compound  symmetry  theory  result
SiAsSe3  R-3  r2SCAN and r2SCAN+rVV10  static relative permittivity 13.9
C10H6F3LiN6  P-1  r2SCAN+rVV10  formation energy -0.27 eV/atom